Calculations on SrYScTe4 [P2/m] with HSE06+D3 yield a total spin moment per formula unit of 0.00 μB.
Calculations on Ni4HCl [P2/m] with r2SCAN (remark: another spin order may be lower) yield a net moment of 2.56 μB/formula unit.
With revTPSS, we obtain for HfTi2VO8 [Pmmm] (remark: another spin order may be lower) a magnetic moment of 1.00 μB/formula unit.
Calculations on cubic Mn3Ga [Fm-3m] with r2SCAN yield a net moment per formula unit of 3.80 μB.